## TaMo₂N₃ (tantalum molybdenum nitride) in Amm2
HSE06 results
unit cell volume (12 atoms): 121.6 Å³

## Y-Co-Pt-Ga compound Y₂CoPt₄Ga₃ in P4̄m2
r2SCAN results
unit cell volume (Z = 1): 179.6 Å³

## Sn2GeSiO8 in C2/m
rigid-ion Morse (force field) results
conventional cell volume: 248.6 Å³
number of atoms in the cell: 24

## LiSi₂Sb₃ in Imm2
r2SCAN results
unit cell volume (12 atoms): 335.2 Å³

## Rb₄Ti₃F₁₃ (rubidium titanium fluoride) in I4̄m2
r2SCAN+U results
unit cell volume: 695.2 Å³
number of atoms in the cell: 40

## CePt2B2C in I4/mmm
r2SCAN+rVV10 results
volume of the conventional unit cell: 157.2 Å³
number of formula units Z: 2

## Lu₂Se₃ (lutetium selenide) in P3̄m1
r2SCAN+SOC results
unit-cell volume (5 atoms): 139.9 Å³
volume per atom: 27.98 Å³

## Ba2TiSnO6 in P4/mmm
PBEsol results
volume of the conventional unit cell (10 atoms): 134.0 Å³

## La₂O₂Te in I4/mmm
vdW-DF3-opt2 results
unit cell volume (10 atoms): 219.4 Å³

## Nb-V-Cr-Co compound Nb₃VCr₂Co₂ in I4mm
PET-OMat-S (machine-learned potential) results
volume of the unit cell: 225.5 Å³
number of formula units Z: 2

## KCaClBr₂ in Cmcm
r2SCAN+D3(BJ) results
volume of the unit cell (20 atoms): 597.4 Å³

## GaS (gallium sulfide) in Pnnm
r2SCAN results
unit-cell volume: 182.8 Å³
number of atoms in the cell: 8
volume per atom: 22.85 Å³

## TaPbS₂ (tantalum lead sulfide) in P6₃/mmc
AM05 results
volume of the conventional unit cell: 170.9 Å³
number of atoms in the cell: 8
volume per atom: 21.37 Å³

## TaCoTe₂ (tantalum cobalt telluride) in P2₁/c
r2SCAN+D3(BJ) results
volume of the unit cell (16 atoms): 357.1 Å³

## Lu-Rh-In compound LuRhIn₅ in P4/mmm
r2SCAN results
unit cell volume (7 atoms): 156.9 Å³

## Ge₂SeTe in Pmn2₁
rev-vdW-DF2 results
volume of the conventional unit cell (8 atoms): 208.5 Å³
volume per atom: 26.06 Å³